r2SCAN+rVV10 run on orthorhombic CrSeI (Cmcm) finished: hole mass within layers = 0.26 m_e, hole density of states mass = 0.98 m_e, effective density of valence states at 300 K = 2.4e+19 per cm³, distance to the next valence band of its spin = 0.00 eV, distance to the valence top of the other spin = 0.07 eV